Task: estimate the r²SCAN result for UTcC2 in No. 62.
Answer: stiffness matrix element C44 147 GPa, stiffness matrix element C55 149 GPa and stiffness matrix element C66 136 GPa

Task: estimate the r²SCAN result for Li2Ca2Si2O7 in P6122.
Answer: stiffness matrix element C11 148 GPa, stiffness matrix element C12 64.2 GPa, stiffness matrix element C13 45.6 GPa, stiffness matrix element C33 205 GPa and stiffness matrix element C44 53.8 GPa

Q: What does r²SCAN give for La2MnZrS6 in P21/c?
A: The stiffness matrix element C11 is 98.0 GPa, the stiffness matrix element C12 is 58.0 GPa, the stiffness matrix element C13 is 49.5 GPa, the stiffness matrix element C22 is 133 GPa, the stiffness matrix element C23 is 60.3 GPa and the stiffness matrix element C33 is 118 GPa.

Task: estimate the r²SCAN result for VPdPt6 in P4/mmm.
Answer: stiffness matrix element C11 346 GPa, stiffness matrix element C12 212 GPa, stiffness matrix element C13 201 GPa, stiffness matrix element C33 349 GPa, stiffness matrix element C44 105 GPa and stiffness matrix element C66 129 GPa

Q: What does r²SCAN give for LaCu4Al in No. 65?
A: The stiffness matrix element C44 is 44.4 GPa, the stiffness matrix element C55 is 60.7 GPa and the stiffness matrix element C66 is 36.4 GPa.

Task: estimate the r²SCAN result for Fe6AlB2 in Immm.
Answer: stiffness matrix element C44 134 GPa, stiffness matrix element C55 54.9 GPa and stiffness matrix element C66 131 GPa

Task: estimate the r²SCAN result for čejkaite (Na4UO2(CO3)3) in No. 9.
Answer: stiffness matrix element C11 98.0 GPa, stiffness matrix element C12 37.6 GPa, stiffness matrix element C13 20.0 GPa, stiffness matrix element C22 101 GPa, stiffness matrix element C23 19.1 GPa and stiffness matrix element C33 65.1 GPa

Task: estimate the r2SCAN+U result for SmFe3(BO3)4 in R32.
Answer: stiffness matrix element C11 333 GPa, stiffness matrix element C12 191 GPa, stiffness matrix element C13 111 GPa, stiffness matrix element C33 212 GPa, stiffness matrix element C44 50.3 GPa and stiffness matrix element C14 28.9 GPa